First-principles data

compound, symmetry, theory, result
CaYRh, I4mm, r2SCAN+rVV10, layer exfoliation energy 90.4 meV/Å^2; exfoliation energy per atom 352 meV atom⁻¹; monolayer density of states at the Fermi level 0.69 per eV per atom; work function difference ΔΦ between the two faces of the monolayer 0.40 eV; monolayer total magnetic moment 0.56 μB per formula unit
PuI3, Cmcm, r2SCAN+rVV10, layer exfoliation energy 14.9 meV/Å^2; exfoliation energy per atom 79 meV atom⁻¹; monolayer E_vac − E_VBM 5.84 eV; depth of the monolayer conduction band minimum below the vacuum level 5.25 eV
FeNbSe3, P21/m, r2SCAN+rVV10, layer exfoliation energy 20.84 meV/Å^2
CdS2O3·2H2O, P21/c, r2SCAN+rVV10, layer exfoliation energy 30.0 meV/Å^2; exfoliation energy per atom 50 meV atom⁻¹; exfoliation energy of the unrelaxed monolayer 53.1 meV/Å^2; monolayer E_vac − E_VBM 6.04 eV
HoTe3, Cmcm, r2SCAN+D4, layer exfoliation energy 19.5 meV/Å^2; exfoliation energy without dispersion correction 6.11 meV/Å^2
Ge2Te3, P1, r2SCAN+rVV10, layer exfoliation energy 16.5 meV/Å^2
UOIBr, Pc, r2SCAN+rVV10, layer exfoliation energy 15.8 meV/Å^2; exfoliation energy per atom 53 meV atom⁻¹; work function difference ΔΦ between the two faces of the monolayer 0.16 eV; monolayer total magnetic moment 2 μB per formula unit
GeP, R3m, r2SCAN+rVV10, layer exfoliation energy 17.3 meV/Å^2; exfoliation energy per atom 49 meV atom⁻¹; monolayer E_vac − E_VBM 6.04 eV; depth of the monolayer conduction band minimum below the vacuum level 4.33 eV
Ca2SI2, R-3m, r2SCAN+rVV10, layer exfoliation energy 12.5 meV/Å^2; exfoliation energy per atom 39 meV atom⁻¹; monolayer E_vac − E_VBM 6.79 eV
Ba8Rh3O, R-3m, r2SCAN+rVV10, layer exfoliation energy 32.1 meV/Å^2; exfoliation energy per atom 172 meV atom⁻¹; exfoliation energy from a more stable stacking 33.6 meV/Å^2; monolayer density of states at the Fermi level 0.69 per eV per atom; monolayer work function 2.49 eV
SnS, Cmc21, r2SCAN+rVV10, layer exfoliation energy 30.4 meV/Å^2; exfoliation energy per atom 131 meV atom⁻¹; monolayer E_vac − E_VBM 4.95 eV
GdHBrF, R-3m, r2SCAN+rVV10, layer exfoliation energy 14.4 meV/Å^2; exfoliation energy per atom 23 meV atom⁻¹; monolayer E_vac − E_VBM 7.69 eV; depth of the monolayer conduction band minimum below the vacuum level 3.89 eV
V2O2(OH)3, Cm, r2SCAN+U+rVV10, layer exfoliation energy 77.2 meV/Å^2
CaZrCl6, C2/m, r2SCAN+rVV10, layer exfoliation energy 11.8 meV/Å^2; exfoliation energy per atom 59 meV atom⁻¹; monolayer E_vac − E_VBM 8.18 eV; depth of the monolayer conduction band minimum below the vacuum level 4.37 eV; layer thickness between outermost atomic planes 3.48 Å
Co2RhTa4Se12, C2/m, r2SCAN+rVV10, layer exfoliation energy 22.5 meV/Å^2; exfoliation energy per atom 72 meV atom⁻¹; monolayer density of states at the Fermi level 0.14 per eV per atom; monolayer work function 5.41 eV; layer thickness between outermost atomic planes 5.22 Å
Bi2TeSeI2, Pm, r2SCAN+rVV10, layer exfoliation energy 13.7 meV/Å^2; exfoliation energy per atom 74 meV atom⁻¹; work function difference ΔΦ between the two faces of the monolayer 0.27 eV